PBEsol run on rhombohedral TiOs (R-3m) finished: unit cell volume (hexagonal axes) = 86.02 Å³, number of formula units Z = 3
PBEsol run on LuCu2 (Fd-3m) finished: volume of the unit cell (Z = 8) = 372.8 Å³, volume per atom = 15.53 Å³